Computed values

formula & space group & functional & result \\
\hline
AgCu2Sn & F-43m & DFT (PBEsol) & conventional cell volume (Z = 4) 248.5 Å³ \\
orthorhombic CaPdIn$_{2}$ & Cmcm & r2SCAN meta-GGA & volume of the conventional unit cell 363.5 Å³; number of atoms in the cell 16 \\
tetragonal Na$_{4}$AgAu & P4/mcc & r2SCAN meta-GGA & cell volume 307.9 Å³; number of atoms in the cell 12; volume per atom 25.66 Å³ \\
orthorhombic Zr$_{3}$SiN & Cmcm & r2SCAN+rVV10 & conventional cell volume (20 atoms) 330.0 Å³ \\
Rh2SiSe5 & P2/m & r2SCAN+rVV10 & unit cell volume 333.6 Å³; number of formula units Z 2 \\
monoclinic NaCr$_{2}$S$_{4}$ & P2/m & r2SCAN meta-GGA & volume of the unit cell (Z = 1) 138.7 Å³ \\
Ca3Nb2O8 & C2/m & N12 & cell volume V 372.4 Å³; number of formula units Z 2 \\
tetragonal Nb$_{5}$Ga$_{3}$ & I4/mcm & DFT (PBE) & unit cell volume 545.0 Å³; number of atoms in the cell 32 \\
D019 Mg$_{0.25}$Cd$_{0.75}$ & P6$_{3}$/mmc & r2SCAN meta-GGA & volume of the unit cell (8 atoms) 167.6 Å³ \\
La2Ni2SnSiAs2 & P4mm & HSE06 hybrid DFT & conventional cell volume 172.0 Å³; number of atoms in the cell 8; volume per atom 21.50 Å³ \\
cubic B$_{4}$As$_{3}$N & P$\bar{4}$3m & MACE-MPA-0+D3(BJ) (machine-learned potential) & unit-cell volume (Z = 1) 94.29 Å³; volume per atom 11.79 Å³ \\
orthorhombic VCr$_{7}$ & Cmmm & MACE-MPA-0 (machine-learned potential) & unit cell volume 191.6 Å³; number of formula units Z 2 \\